PBEsol gives TiW3Co8 (P-4m2) (remark: doubtful; another spin order may be lower) a total spin moment per formula unit of 2.00 μB.
LAK predicts that Fe4Co3Mn (P4/mmm) (remark: another spin order may be lower) has a magnetic moment of 19.71 μB per formula unit.
PBEsol gives SrPdMnSi2 (F222) (remark: another spin order may be lower) a total magnetic moment of 2.58 μB per formula unit.
HSE06 gives NaLaTi2O6 (I-42m) a magnetic moment of 0.00 μB/formula unit.
BEEF-vdW gives MgCo6GaC2 (Fm-3m) a total spin moment per formula unit of 1.14 μB.
PBE gives LuBC (Cmcm) a magnetic moment of 0.00 μB per formula unit.
r2SCAN gives A15 V3Al a net magnetic moment of 0.00 μB/formula unit.
r2SCAN predicts that ZnCrNiO4 (Imma) has a net moment per formula unit of 4.00 μB.
PBEsol predicts that Nb2Zn3Al3 (Pmmm) has a magnetic moment of 0.00 μB per formula unit.
r2SCAN+rVV10 gives Cs2ZnI4 (P21/m) a magnetic moment of 0.00 μB per formula unit.
r2SCAN predicts that Fe2AlSi4 (Fmm2) has a net moment per formula unit of 0.00 μB.
r2SCAN gives Ca4Ni2RuC5 (C2/m) (remark: the magnetic order is undecided) a magnetic moment per formula unit of 0.30 μB.
PBE gives Pu2MgB2 (P-3m1) a total magnetic moment of 0.00 μB per formula unit.
r2SCAN predicts that KLuCdF6 (P-3) has a net moment of 0.00 μB/formula unit.
r2SCAN+U+rVV10 predicts that CsMnPuI6 (P312) has a magnetic moment of 0.00 μB per formula unit.
r2SCAN predicts that Rh2ZnGa (Fm-3m) has a total magnetic moment of 0.00 μB/formula unit.
r2SCANh gives Cr5Si3 (I4/mcm) (remark: in its own antiferromagnetic order) a total magnetic moment of 0.00 μB/formula unit.
PBE predicts that KNaO (Fddd) has a net magnetic moment per formula unit of 0.00 μB.
PBE gives YSc4Si3 (P-31m) a net magnetic moment of 0.00 μB per formula unit.
r2SCAN gives NbV2O7 (R-3m) a net moment of 1.0 μB per formula unit.
r2SCAN+rVV10 predicts that RbK2Au3Sb2 (R-3m) has a net moment of 0.00 μB per formula unit.
r2SCAN+rVV10 predicts that L10 MnRh (P4/mmm) (remark: other calculations of this phase find no net moment) has a magnetic moment per formula unit of 4.15 μB.
LAK predicts that BaNiS2O8 (R-3) (remark: another spin order may be lower) has a total magnetic moment of 2.00 μB/formula unit.
r2SCAN gives AuHfF6 (I4/mmm) a net magnetic moment of 1.00 μB per formula unit.
r2SCAN+U gives SrV3O7 (Pmmn) a net moment per formula unit of 0.00 μB.
r2SCAN predicts that Y3CuGeSe7 (P63) has a magnetic moment of 0.00 μB per formula unit.
HSE06 gives BSe (R-3m) a net moment of 0.00 μB/formula unit.
r2SCAN gives Li2Er3Rh5 (R-3m) (remark: 4f moments left out) a magnetic moment of 0.00 μB/formula unit.
vdW-DF-cx predicts that Cs4IrS4 (C2/m) (remark: not the ground state) has a magnetic moment per formula unit of 2.58 μB.
r2SCAN+rVV10 gives fluorite-type LuH2 (Fm-3m) a net magnetic moment per formula unit of 0.00 μB.
r2SCAN+rVV10 predicts that Sb2F5 (Pnnm) has a magnetic moment of 0.00 μB/formula unit.
r2SCAN+rVV10 gives Be2AsI (Pmmn) a net moment of 0.00 μB per formula unit.